Task: estimate the r²SCAN+rVV10 result for C2H18F6N8O2Si (P-1).
Answer: shear modulus μ 6.1 GPa, tensile modulus 16.9 GPa, Poisson's coefficient ν 0.38, D_calc 1.79 g/cm³, K 20.3 GPa and universal elastic anisotropy (A_U) 7.2

Task: estimate the r2SCAN result for InS (Immm).
Answer: shear modulus μ 20 GPa and tensile modulus 52 GPa

Q: What does r2SCAN give for K3Mg2Mn4Zn6P9 (No. 8)?
A: The shear modulus μ is 33 GPa and the tensile modulus is 82 GPa.

Q: What does r2SCAN give for Sc3Rh4P4 (No. 71)?
A: The shear modulus μ is 87.5 GPa, the tensile modulus is 226 GPa, the Poisson's coefficient ν is 0.29, the D_calc is 6.78 g/cm³, the K is 179 GPa and the universal elastic anisotropy (A_U) is 0.09.

Task: estimate the r²SCAN+rVV10 result for Sc2BiAs (No. 166).
Answer: shear modulus μ 46 GPa and tensile modulus 115 GPa

Q: What does r2SCAN give for B2 TbMg?
A: The shear modulus μ is 20.5 GPa, the tensile modulus is 52.6 GPa, the Poisson's coefficient ν is 0.28, the D_calc is 5.54 g/cm³, the K is 40.3 GPa and the universal elastic anisotropy (A_U) is 4.3.

Task: estimate the r²SCAN+rVV10 result for BaCu2S2 (No. 139).
Answer: shear modulus μ 35 GPa and tensile modulus 91 GPa

In the lab, Pd3P (Pnma) shows a density of 10.275 g/cm³ (x-ray).
Task: estimate the r2SCAN result for cementite-type Pd3P.
Answer: shear modulus μ 36.1 GPa, tensile modulus 101 GPa, Poisson's coefficient ν 0.40, D_calc 9.92 g/cm³, K 160 GPa and universal elastic anisotropy (A_U) 1.4

Q: What does r2SCAN give for ScTa3O9 (No. 11)?
A: The shear modulus μ is 71 GPa and the tensile modulus is 184 GPa.

Task: estimate the r2SCAN result for Y4ZrP5 (No. 139).
Answer: shear modulus μ 70.0 GPa, tensile modulus 170 GPa, Poisson's coefficient ν 0.21, D_calc 4.57 g/cm³, K 98.6 GPa and universal elastic anisotropy (A_U) 0.44

Task: estimate the r2SCAN result for Y2Pd3GaAl4 (No. 115).
Answer: shear modulus μ 26.1 GPa, tensile modulus 72.5 GPa, Poisson's coefficient ν 0.39, D_calc 6.06 g/cm³, K 109 GPa and universal elastic anisotropy (A_U) 1.1

Task: estimate the r2SCAN result for LiTaO2 (P63/mmc).
Answer: shear modulus μ 119 GPa, tensile modulus 290 GPa, Poisson's coefficient ν 0.22, D_calc 9.63 g/cm³, K 165 GPa and universal elastic anisotropy (A_U) 1.5